Q: What does r2SCAN meta-GGA give for HfZrCGe (P-6m2, no. 187)?
A: The E_form is -0.93 eV/atom.

Q: What does r2SCAN+rVV10 give for Sr6RhSb2 (P-62m, no. 189)?
A: The E_form is -0.74 eV/atom.

Task: estimate the r2SCAN meta-GGA result for Mg5In4Bi (P4/mmm).
Answer: E_form -0.09 eV/atom

Task: estimate the AM05 result for Rh2CuAl (P4/mmm, no. 123) (remark: doubtful: it includes the strain energy of another functional's geometry).
Answer: E_form -0.51 eV/atom